Computed values

At the DFT (r2SCAN) level, tetragonal Pd₂Pt₆In (P4₂/mnm, #136) shows a Pd 4d PDOS at E_F (states/eV/Pd atom) of 0.92, a Pt 5d PDOS at E_F (states/eV/Pt atom) of 1.04, an In 5s PDOS at E_F (states/eV/In atom) of 0.075 and an In 5p PDOS at E_F (states/eV/In atom) of 0.14.
At the DFT (r2SCAN) level, orthorhombic Y₂FeSn₄ (Amm2, #38) shows an Y 4d PDOS at E_F (states/eV/Y atom) of 0.48, a Fe 3d PDOS at E_F (states/eV/Fe atom) of 0.95, a Sn 5s PDOS at E_F (states/eV/Sn atom) of 0.036 and a Sn 5p PDOS at E_F (states/eV/Sn atom) of 0.21.
At the DFT (r2SCAN) level, tetragonal Hf₂FeCo₂IrAl₂ (P4̄m2, #115) shows a Hf 5d PDOS at E_F (states/eV/Hf atom) of 0.19, a Fe 3d PDOS at E_F (states/eV/Fe atom) of 0.42, a Co 3d PDOS at E_F (states/eV/Co atom) of 0.24, an Ir 5d PDOS at E_F (states/eV/Ir atom) of 0.18 and an Al 3p PDOS at E_F (states/eV/Al atom) of 0.15.
According to DFT (r2SCAN), tetragonal BaZnAlSi₂ (I4̄m2, #119) has a Ba 5d PDOS at E_F (states/eV/Ba atom) of 0.58, a Zn 3d PDOS at E_F (states/eV/Zn atom) of 0.013, an Al 3p PDOS at E_F (states/eV/Al atom) of 0.27 and a Si 3p PDOS at E_F (states/eV/Si atom) of 0.23.